First-principles data

At the HSE06+D3(BJ) level, iodine trifluoride [Cmc2₁] (remark: doubtful: the cell's symmetry or starting geometry may have kept it from a lower structure) shows a cell volume V (16 atoms) of 289.6 Å³. According to r²SCAN, Au₃Ag [P6̄m2] has a cell volume V of 69.85 Å³ and a number of formula units Z of 1.